| formula | symmetry | case | theory | remark | result | expt. |
|---|---|---|---|---|---|---|
| C₃Hf₆NO₂ | C2/m | - | DFT-r2SCAN | - | energy above hull (E_hull) 70 meV per atom; cohesive energy (E_coh) 7.75 eV atom⁻¹; total DOS at the Fermi energy 0.23 per eV per atom; unrenormalised electronic heat capacity coefficient 6.5 mJ/(mol K²); D_calc 13.13 g/cc; formation energy E_f calculated with spin–orbit coupling (SOC) -1.787 eV atom⁻¹ | - |
| Ga4BiSb3 | P-43m | - | DFT-PBEsol | - | mean linear expansion coefficient α at 300 K 6.164 ppm/°C; thermodynamic Grüneisen parameter γth at 300 K 0.671; Cp(300 K) 192.08 J/(mol K); entropy at 298.15 K 325.52 J/(mol K) | - |
| Sr2PdGe2 | C2/m | - | DFT-r2SCAN | - | energy above hull (E_hull) 33 meV per atom; cohesive energy (E_coh) 3.82 eV atom⁻¹; total DOS at the Fermi energy 0.50 per eV per atom; unrenormalised electronic heat capacity coefficient 5.90 mJ/(mol K²); D_calc 5.47 g/cc | - |
| Ni₅Sb₂ | C2/m | - | DFT-r2SCAN | - | energy above hull (E_hull) 21 meV per atom; cohesive energy (E_coh) 4.18 eV atom⁻¹; total DOS at the Fermi energy 0.73 per eV per atom; unrenormalised electronic heat capacity coefficient 12.04 mJ/(mol K²); D_calc 9.58 g/cc; formation energy E_f calculated with spin–orbit coupling (SOC) -0.121 eV atom⁻¹ | Ni5Sb2 (β'): formation enthalpy = -153 kJ/mol, or -0.226 eV/atom |
| Zn3InN3 | P-4m2 | - | PET-MAD, harmonic, on a structure that the potential relaxed and DFT didn't | - | upper edge divided by lower edge of the lowest-frequency gap in the phonon spectrum computed with a machine-learning force field (1 without a gap) 1.09; EZP (ML potential) 55.3 meV per atom; vibrational entropy at 298 K by a learned potential 176.4 J/(mol K) | - |
| InNb₁₄Ti | P4/mmm | - | DFT-r2SCAN | - | energy above hull (E_hull) 29 meV per atom; cohesive energy (E_coh) 6.08 eV atom⁻¹; total DOS at the Fermi energy 1.12 per eV per atom; unrenormalised electronic heat capacity coefficient 42.4 mJ/(mol K²); D_calc 8.36 g/cc | - |
| CaO₄Rh₂ | Fd-3m | - | DFT-r2SCAN | - | isochoric molar heat capacity at 50 K 14.7 J/(mol K); isochoric molar heat capacity at 100 K 44.8 J/(mol K); isochoric molar heat capacity at 200 K 99.4 J/(mol K); isochoric molar heat capacity at 298 K 130.9 J/(mol K); isochoric molar heat capacity at 600 K 161.7 J/(mol K); isochoric molar heat capacity at 1000 K 169.4 J/(mol K) | - |
| Pd4PtAg4 | I4/mmm | - | PBEsol+DMFT | - | Sommerfeld constant 9.873 mJ/(mol K²) | - |
| BaWO4 | P21/c | - | DFT-r2SCAN | - | vib. entropy (50 K) 16.8 J/(mol K); vib. entropy (100 K) 46.8 J/(mol K); vib. entropy (200 K) 99.6 J/(mol K); vib. entropy (298 K) 141.6 J/(mol K); vib. entropy (600 K) 231.0 J/(mol K); vib. entropy (1000 K) 303.6 J/(mol K) | BaWO4 (tetragonal, I41/a): standard entropy = 152 J/(mol K) |
| FeLaPdSi₂ | I-4m2 | - | DFT-r2SCAN | - | energy above hull (E_hull) 49 meV per atom; cohesive energy (E_coh) 5.13 eV atom⁻¹; total DOS at the Fermi energy 0.42 per eV per atom; unrenormalised electronic heat capacity coefficient 5.00 mJ/(mol K²); D_calc 6.66 g/cc | - |
| Na₅O₅V | Pbcm | - | r²SCAN, harmonic | - | ratio of upper to lower edge energy of the lowest-energy phonon gap with the r2SCAN meta-GGA (taken as 1 if gapless) 1.11; r2SCAN ZPE 57.0 meV per atom; DFT (r2SCAN) vibrational entropy at T = 298 K 255 J/(mol K) | - |
| Cu₉Ga₄Sr | I4/mcm | - | DFT-r2SCAN | - | energy above hull (E_hull) 0.0 meV per atom; cohesive energy (E_coh) 3.65 eV atom⁻¹; total DOS at the Fermi energy 0.42 per eV per atom; unrenormalised electronic heat capacity coefficient 13.9 mJ/(mol K²); D_calc 7.74 g/cc | - |
| BaLa₄Se₅ | C2/m | - | r²SCAN+rVV10 | - | energy above hull (E_hull) 27 meV per atom; cohesive energy (E_coh) 5.54 eV atom⁻¹; total DOS at the Fermi energy 0.53 per eV per atom; unrenormalised electronic heat capacity coefficient 12.6 mJ/(mol K²); D_calc 6.16 g/cc | - |
| Al₅Ta₃ | Cmmm | - | DFT-PBEsol | - | lowest zone-center optical phonon frequency (negative if imaginary) 94.52 1/cm; mean linear expansion coefficient α at 300 K 8.372 ppm/°C; thermodynamic Grüneisen parameter γth at 300 K 1.590; Cp(300 K) 184.88 J/(mol K); entropy at 298.15 K 221.84 J/(mol K) | - |
| CaLa3Mg4 | Pmmm | - | DFT-r2SCAN | - | energy above hull (E_hull) 12 meV per atom; cohesive energy (E_coh) 2.70 eV atom⁻¹; total DOS at the Fermi energy 0.86 per eV per atom; unrenormalised electronic heat capacity coefficient 16.32 mJ/(mol K²); D_calc 3.64 g/cc | - |
| HfN₅Ti₂W₂ | R3m | - | PBEsol+DMFT | - | Sommerfeld constant 11.28 mJ/(mol K²) | - |
| Pt₂Si₂Tm | I4/mmm | - | DFT-r2SCAN | 4f levels left out | energy above hull (E_hull) 65 meV per atom; total DOS at the Fermi energy 0.52 per eV per atom; unrenormalised electronic heat capacity coefficient 6.15 mJ/(mol K²); D_calc 12.17 g/cc; formation energy E_f calculated with spin–orbit coupling (SOC) -1.043 eV atom⁻¹ | - |
| AuNpTe₃Tl | P2₁/m | - | r²SCAN+rVV10 | - | energy above hull (E_hull) 47 meV per atom; cohesive energy (E_coh) 3.76 eV atom⁻¹; total DOS at the Fermi energy 0.34 per eV per atom; unrenormalised electronic heat capacity coefficient 4.74 mJ/(mol K²); D_calc 8.71 g/cc; formation energy E_f calculated with spin–orbit coupling (SOC) -0.618 eV atom⁻¹ | - |
| Cr₂KTe₄ | R-3m | - | r²SCAN+rVV10, harmonic, at constant volume | - | harmonic heat capacity CV at 298 K (r2SCAN) 168.0 J/(mol K) | - |
| CuIrNi | P3m1 | on the lattice of CoNiCu | PBEsol+DMFT | - | Sommerfeld constant 13.599 mJ/(mol K²) | - |
| Ga₄HfSc₃ | Pmma | - | DFT-r2SCAN | - | energy above hull (E_hull) 113 meV per atom; cohesive energy (E_coh) 4.28 eV atom⁻¹; total DOS at the Fermi energy 0.50 per eV per atom; unrenormalised electronic heat capacity coefficient 9.36 mJ/(mol K²); D_calc 6.67 g/cc; formation energy E_f calculated with spin–orbit coupling (SOC) -0.551 eV atom⁻¹ | - |
| rocksalt BaO | - | - | DFT (LDA) | - | mean linear expansion coefficient α at 300 K 12.62 ppm/°C; thermodynamic Grüneisen parameter γth at 300 K 1.710; Cp(300 K) 47.68 J/(mol K); entropy at 298.15 K 70.18 J/(mol K) | linear thermal expansion coefficient = 12.8 10⁻⁶/K, Grüneisen parameter = 1.56, heat capacity = 47.3 J/(mol K) (298.15 K), standard entropy = 70 J/(mol K) (cubic) |
| Cu₅Sc₁₂Sn | Immm | - | DFT-r2SCAN | - | energy above hull (E_hull) 27 meV per atom; cohesive energy (E_coh) 4.20 eV atom⁻¹; total DOS at the Fermi energy 0.62 per eV per atom; unrenormalised electronic heat capacity coefficient 26.3 mJ/(mol K²); D_calc 4.38 g/cc; formation energy E_f calculated with spin–orbit coupling (SOC) -0.256 eV atom⁻¹ | - |
| ordered In₀.₅Ga₀.₅N | Cm | - | PET-OMAD-S (machine-learned potential) | - | mean linear expansion coefficient α at 300 K 3.792 ppm/°C; thermodynamic Grüneisen parameter γth at 300 K 0.732; Cp(300 K) 37.92 J/(mol K); entropy at 298.15 K 40.46 J/(mol K) | - |